Task: estimate the MACE-MPA-0 (machine-learned potential) result for Ti3Fe2Pd (space group P4/mmm).
Answer: unit cell volume (6 atoms) 83.15 Å³

Task: estimate the MACE-MPA-0+D3(BJ) (machine-learned potential) result for LaAgSeTe (space group R-3m).
Answer: volume of the conventional unit cell (hexagonal axes, 24 atoms) 685.3 Å³ and volume per atom 28.55 Å³

Q: What does MACE-MPA-0 (machine-learned potential) give for RhIn2 (space group I4/mcm)?
A: The unit cell volume (12 atoms) is 248.3 Å³ and the volume per atom is 20.69 Å³.

Task: estimate the rev-vdW-DF2 result for SnWSe4 (space group P2/m).
Answer: cell volume (Z = 1) 143.8 Å³

Task: estimate the LDA result for TaNb2WMo4 (space group P2/m).
Answer: unit-cell volume 126.9 Å³ and number of atoms in the cell 8

Q: What does rVV10 give for C2H4P4 (space group Cc)?
A: The unit cell volume is 647.0 Å³ and the number of atoms in the cell is 40.

Q: What does r²SCAN give for Tl2CuScCl6 (space group Fm-3m)?
A: The unit cell volume is 992.0 Å³ and the number of formula units Z is 4.

Task: estimate the r²SCAN result for NaAc2SbO6 (space group P21/c).
Answer: cell volume 289.8 Å³, number of formula units Z 2 and volume per atom 14.49 Å³

Q: What does r2SCAN+U give for CuCdF4 (space group I4/mcm)?
A: The unit cell volume is 292.1 Å³ and the number of formula units Z is 4.

Q: What does MS1 give for dolomite-type BaB2SnO6?
A: The unit cell volume (hexagonal axes) is 392.9 Å³ and the number of formula units Z is 3.

Task: estimate the r2SCAN+rVV10 result for ordered Cd0.25Mg0.75S0.25Te0.75 (space group R3m).
Answer: volume of the unit cell (hexagonal axes, 24 atoms) 736.7 Å³

Task: estimate the r²SCAN result for NiCu4Zn4 (space group I4/mmm).
Answer: volume of the unit cell (18 atoms) 218.7 Å³

Q: What does r²SCAN give for KBiO2 (space group C2/c)?
A: The unit cell volume (16 atoms) is 305.8 Å³ and the volume per atom is 19.11 Å³.

Q: What does WC give for GeSi5 (space group P3m1)?
A: The volume of the unit cell (Z = 1) is 122.5 Å³.

Q: What does r2SCAN+U+rVV10 give for Cs3AgCo2Br8 (space group P-3m1)?
A: The cell volume (Z = 1) is 488.9 Å³ and the volume per atom is 34.92 Å³.

Q: What does HSE give for CrNi4 (space group I4/m)?
A: The conventional cell volume is 104.3 Å³ and the number of formula units Z is 2.